Simulation summary

crystal & symmetry & theory & result & measured \\
\hline
Hg3Se2Br2 & #12 & r2SCAN+rVV10 shifted to the HSE06 gap & index of refraction for b-polarized light (589 nm) 2.64; principal refractive index at 589 nm (axis inclined 20° to c) 2.64; index of refraction at 21° to the a-axis for a wavelength of 589 nm 2.67 & - \\
HfSeS & #12 & r2SCAN+rVV10 shifted to the HSE06 gap & refractive index at 589 nm normal to the bc plane 2.87; index of refraction for b-polarized light (589 nm) 3.68; real part of the refractive index for E ∥ c at 589 nm 3.71 & - \\
CeNiPuO6 & #163 & r2SCAN+U shifted to the HSE06 gap & RI at 589 nm (polarization ⊥ c) 2.64; real part of the refractive index for E ∥ c at 589 nm 2.51 & - \\
C12H13O9Rb & #2 & r2SCAN+rVV10 shifted to the HSE06 gap & index of refraction at 10° to the b-axis for a wavelength of 589 nm 1.63; index of refraction at 20° to the a-axis for a wavelength of 589 nm 1.67; principal refractive index at 589 nm (axis inclined 34° to c) 1.68 & - \\
U(PO4)(OH) & Cmce & r2SCAN+U shifted to the HSE06 gap & refractive index n_a at 589 nm 1.76; index of refraction for b-polarized light (589 nm) 1.82; real part of the refractive index for E ∥ c at 589 nm 1.82 & - \\
ordered SnSe0.5S0.5 & #11 & r2SCAN+rVV10 shifted to the HSE06 gap & index of refraction at 11° to the a-axis for a wavelength of 589 nm 4.47; principal refractive index at 589 nm (axis inclined 11° to c) 5.06; index of refraction for b-polarized light (589 nm) 5.11 & - \\
Sr2CoIrO6 & #2 & r2SCAN+U shifted to the HSE06 gap & principal refractive index at 589 nm (axis inclined 58° to c) 2.04; index of refraction at 12° to the b-axis for a wavelength of 589 nm 2.24; index of refraction at 35° to the a-axis for a wavelength of 589 nm 2.20 & - \\
Fr2K3H5 & C2/m & r2SCAN+rVV10 shifted to the HSE06 gap & principal refractive index at 589 nm (axis inclined 11° to c) 1.75; index of refraction at 25° to the a-axis for a wavelength of 589 nm 1.75; index of refraction for b-polarized light (589 nm) 1.76 & - \\
LiBaP & #194 & r2SCAN+rVV10 shifted to the HSE06 gap & RI at 589 nm (polarization ⊥ c) 3.29; real part of the refractive index for E ∥ c at 589 nm 3.46 & - \\
BaVS3 (barium vanadium trisulfide) & #9 & r2SCAN shifted to the HSE06 gap & n(589 nm) nearly ⊥ bc 2.78; index of refraction for b-polarized light (589 nm) 3.10; principal refractive index at 589 nm (axis inclined 4° to c) 3.23 & - \\
KOCN (potassium isocyanate) & #46 & r2SCAN shifted to the HSE06 gap & refractive index n_a at 589 nm 1.46; index of refraction for b-polarized light (589 nm) 1.66; real part of the refractive index for E ∥ c at 589 nm 1.67 & - \\
Fe2(OH)3Cl (iron(II) hydroxychloride) & #12 & r2SCAN+U shifted to the HSE06 gap & index of refraction for b-polarized light (589 nm) 1.76; principal refractive index at 589 nm (axis inclined 54° to c) 1.77; index of refraction at 25° to the a-axis for a wavelength of 589 nm 1.79 & - \\
Mn2SeBr2 & #166 & r2SCAN+rVV10 shifted to the HSE06 gap & RI at 589 nm (polarization ⊥ c) 2.35; real part of the refractive index for E ∥ c at 589 nm 2.26 & Mn2SeBr2 (phase not stated): refractive index = 1.64 (mean index, yellow-grey form) \\
KBi3O4Br2 & #38 & r2SCAN shifted to the HSE06 gap + SOC & refractive index n_a at 589 nm 2.41; index of refraction for b-polarized light (589 nm) 2.42; real part of the refractive index for E ∥ c at 589 nm 2.20 & - \\
C10H12Br6N4O & Fdd2 & r2SCAN+rVV10 shifted to the HSE06 gap & refractive index n_a at 589 nm 1.71; index of refraction for b-polarized light (589 nm) 2.01; real part of the refractive index for E ∥ c at 589 nm 1.84 & - \\
Tl2UGeS4 & #10 & r2SCAN+rVV10 shifted to the HSE06 gap & refractive index at 589 nm for light polarized nearly perpendicular to the ab plane 3.13; index of refraction at 7° to the a-axis for a wavelength of 589 nm 3.21; index of refraction for b-polarized light (589 nm) 3.43 & - \\